DFT (r2SCAN) gives HfTiP (P-62m) a N(E) within ~0.2 eV of EF of 0.843 states/eV per atom.